Within r2SCAN+rVV10, CuLa₆As₂ in P6̄2m, no. 189 is found to have a magnetic moment of 0.41 μB/formula unit.
PdNi in R3̄m, no. 166 was studied in GGA-PBEsol, where its total spin moment per formula unit equals 1.05 μB.
YVZr2 in P3m1 was studied in LDA (remark: another spin order may be lower), where its magnetic moment equals 1.11 μB per formula unit.
Lu₂Ba₂O₅ in Cmcm, no. 63 was studied in HSE, where its magnetic moment equals 0.00 μB/formula unit.
Within r2SCAN+U, Fe₂Ti₃SbP₆O₂₄ in P1, no. 1 is found to have a net magnetic moment of 9.0 μB/formula unit.
Bi₃TlRb₂ in P3̄m1, no. 164 was studied in r2SCAN+rVV10, where its net magnetisation equals 0.00 μB per formula unit.
Within r²SCAN, InTa3N6 in R3 is found to have a total spin moment per formula unit of 0.00 μB.
praseodymium(III) oxide (Pr₂O₃) in P3̄m1, no. 164 was studied in r²SCAN (remark: other calculations of this phase find no net moment), where its net moment per formula unit equals 4.0 μB.
neodymium tritelluride (NdTe₃) in Cmcm, no. 63 was studied in r2SCAN+rVV10 (remark: 4f moments left out), where its net moment equals 0.00 μB/formula unit.
Within GGA-PBEsol, VZnO₃ in P1̄, no. 2 is found to have a total magnetic moment of 1.0 μB/formula unit.
Within HSEsol, EuPO4 in P21/c is found to have a net magnetisation of 6.0 μB per formula unit.
Ti₄CH₃ in R3̄m, no. 166 was studied in r2SCAN+rVV10, where its magnetic moment equals 0.00 μB/formula unit.
Within r²SCAN, Cu₂Ba₃Li₅ in P4/mbm, no. 127 is found to have a net moment per formula unit of 0.00 μB.
SnHf₃O₈ in P2, no. 3 was studied in r²SCAN, where its net moment m per formula unit equals 0.00 μB.
NbGaSr₂O₆ in I4/m, no. 87 was studied in r²SCAN, where its total magnetic moment per formula unit equals 0.00 μB.
AgCuAsO4 in I-4 was studied in PBEsol+SOC (remark: other calculations of this phase find no net moment), where its magnetic moment equals 0.95 μB/formula unit.
CsSrMg2Sn2 in P4/nmm was studied in r2SCAN+rVV10, where its magnetic moment equals 0.00 μB/formula unit.
Within r2SCAN+rVV10, ZnK₆Se₄ in P6₃mc, no. 186 is found to have a net moment per formula unit of 0.00 μB.
Within r²SCAN, K2ReO3 in P63/mcm is found to have a magnetic moment per formula unit of 0.00 μB.
Within GGA-PBEsol, antiperovskite RhFe₃N is found to have a net magnetisation of 7.98 μB per formula unit.
PuOs2Sn2 in I4/mmm was studied in rVV10+SOC (remark: another spin order may be lower), where its net moment per formula unit equals 4.86 μB.
Within r2SCAN+rVV10, AlB2-type beryllium diboride is found to have a magnetic moment of 0.00 μB per formula unit.
Within GGA-PBE, MgDyLaBaSeS₄ in Cmc2₁, no. 36 (remark: 4f moments left out) is found to have a net magnetisation of 0.00 μB per formula unit.
Within r²SCAN, Ta₂CeCsO₇ in P4/mmm, no. 123 is found to have a net moment per formula unit of 1.00 μB.